Crystal & Space group & Case & Method & Remark & Phonon-limited resistivity at 300 K [μΩ cm] \\
\hline
TaNbN & P31m & - & PBEsol & - & 29.3 \\
Ag2 Al4 Mo1 Nb1 & P$\bar{4}$m2, no. 115 & on the lattice of NbMoCu2Al4 & r²SCAN & - & 40.0 \\
Au2 Ti1 Zn1 & I4/mmm, no. 139 & on the lattice of TiPd2Zn & PBEsol & - & 27.5 \\
Cu1 S8 Ti4 & F$\bar{4}$3m, no. 216 & - & r²SCAN & - & 130.0 \\
BaNi2P2 & I4/mmm & - & r²SCAN & - & 33.0 \\
Ca2Pt3Si & R-3m & - & r²SCAN & - & 22.0 \\
HfPt2Ni & P4/mmm & - & r²SCAN & - & 9.4 \\
SmMgPd & P-62m & - & r²SCAN & - & 62.0 \\
YNi3Al2 & Cmmm & on the lattice of YNi3Ga2 & PBEsol & - & 15.7 \\
B3 V2 & Cmcm, no. 63 & - & r²SCAN & - & 13.0 \\
β-V2N & P-31m & - & PBEsol & - & 29.8 \\
Cu2 Ge4 V1 Zr1 & P4mm, no. 99 & - & r²SCAN & - & 34.0 \\
ScZrZn & P4/nmm & on the lattice of ScZrAl & r²SCAN & - & 64.8 \\
W5MoN6 & P3m1 & - & r²SCAN & - & 63.5 \\
Li1 Rh2 Si2 & P4/mbm, no. 127 & on the lattice of Rh2PdSi2 & PBEsol & doubtful & 26.3 \\
Fe4 Ge1 & I4/m, no. 87 & - & PBEsol & - & 18.0 \\
Al1 Nb1 Pt2 & P4/mmm, no. 123 & - & r²SCAN & - & 19.4 \\
As1 Ba1 Si1 & P$\bar{6}$m2, no. 187 & - & PBEsol & - & 75.2 \\
CaZnGe & P-6m2 & - & r²SCAN & - & 120.0 \\
Hf2 Rh1 Ta3 & R$\bar{3}$m, no. 166 & - & PBEsol & - & 22.7 \\
N4 Y3 Zr2 & C2/m, no. 12 & - & PBEsol & - & 45.4 \\
S4 Sc3 & I4/mmm, no. 139 & +1.6% biaxial strain in the (100) plane & r²SCAN & - & 30.6 \\
B2 ScAg & Pm-3m & - & r²SCAN & - & 20.0 \\
Au2 Ba1 Ca1 Mg1 & I$\bar{4}$m2, no. 119 & - & r²SCAN & - & 36.7 \\
ScZrN & P-6m2 & - & r²SCAN & - & 44.9 \\
NiAs-type IrSn & - & - & r²SCAN & - & 9.8 \\
Ag4 In1 Sr1 & F$\bar{4}$3m, no. 216 & on the lattice of SrPt4In & PBEsol & - & 16.9 \\
Ga2 O1 Sc6 & Fm$\bar{3}$m, no. 225 & on the lattice of Sc6Al2O & r²SCAN & - & 82.5 \\
Ni1 Se1 Te1 & Pmn2$_{1}$, no. 31 & on the lattice of PdTeSe & PBEsol & - & 50.6 \\
fluorite-type PtAl2 & Fm-3m & - & r²SCAN & - & 6.9 \\
TiNbN2 & Pmm2 & - & PBEsol & - & 25.2 \\
Se2 Ta5 & I4/mmm, no. 139 & - & r²SCAN & - & 60.0 \\